Computed values

| Crystal | Symmetry | System | Method | Result |
|---|---|---|---|---|
| double perovskite Sr₂MnReO₆ | - | (101̄)-oriented surface, O termination above O and O | DFT (r2SCAN) | outward relaxation of surface O atoms relative to the slab center -0.23 angstrom |
| barium molybdate | C2/m | (010)-oriented surface, half a layer of O termination above Ba, Mo (out of MoO₂), 2 O (out of MoO₂), half a layer of O and Ba₂Mo₂O₄ | DFT (r2SCAN) | outward relaxation of surface O atoms relative to the slab center -0.05 angstrom |
| KCdGeAs₂ | P1̄ | (010)-oriented surface, Cd termination above 2 As | r2SCAN+rVV10 | outward relaxation of surface Cd atoms relative to the slab center -0.09 angstrom |
| lithium tetrafluoroantimonate | P2₁3 | (210)-oriented surface, F termination above Sb | DFT (r2SCAN) | outward relaxation of surface F atoms relative to the slab center -1.37 angstrom |
| MgPd₂PtO₆ | Cmmm | (021)-oriented surface, 2 O termination above O | DFT (r2SCAN) | outward relaxation of surface O atoms relative to the slab center 0.05 angstrom |
| Ag₃(NO₃)₂(N₃) | Cmc2₁ | (100)-oriented surface, O termination above NO | DFT (r2SCAN) | outward relaxation of surface O atoms relative to the slab center -0.32 angstrom |
| LaMnSbO | P4/nmm | (101)-oriented surface, Sb termination above MnO | DFT (r2SCAN) | outward relaxation of surface Sb atoms relative to the slab center 0.15 angstrom |
| Ta3W | Cmmm | (111) surface, ending in half a plane of W over Ta | DFT (r2SCAN) | outward relaxation of surface W atoms relative to the slab center -0.34 angstrom |
| Sr₄RhTaO₈ | Cmmm | (010)-oriented surface, 2 O termination above 2 Sr | DFT (r2SCAN) | outward relaxation of surface O atoms relative to the slab center 0.00 angstrom |
| D1a WNi₄ | - | (101)-oriented surface, Ni termination above Ni and W | DFT (r2SCAN) | outward relaxation of surface Ni atoms relative to the slab center -0.12 angstrom |
| B20 RhSn | - | (110)-oriented surface, Sn termination above RhSn | DFT (r2SCAN) | outward relaxation of surface Sn atoms relative to the slab center -0.05 angstrom |
| Nd3FeGaSe7 | P63 | (10-10) surface, ending in half a plane of Fe over Se, Se, Se, Nd, Nd, Se, GaSe, Nd, Se, Se, Se, Se, Nd, GaSe, Se, Nd, Nd, Se, Se, Se, 2 Fe and Se | DFT (r2SCAN) | outward relaxation of surface Fe atoms relative to the slab center -0.74 angstrom |
| FeSnF4 | P-1 | (001) surface, ending in Sn over 2 F | r2SCAN+U | outward relaxation of surface Sn atoms relative to the slab center -0.35 angstrom |
| orthorhombic perovskite iron(II) titanate | - | (110)-oriented surface, Fe termination above O and O | r2SCAN+U | outward relaxation of surface Fe atoms relative to the slab center -0.21 angstrom |
| Hf₂ZrC₃ | P3̄m1 | (101̄0)-oriented surface, half a layer of ZrC termination above HfC | DFT (r2SCAN) | outward relaxation of surface C atoms relative to the slab center -0.20 angstrom; outward relaxation of surface Zr atoms relative to the slab center -0.12 angstrom |
| chalcopyrite InGaSb₂ | - | (101)-oriented surface, half a layer of Sb termination above In | r2SCAN+rVV10 | outward relaxation of surface Sb atoms relative to the slab center -0.24 angstrom |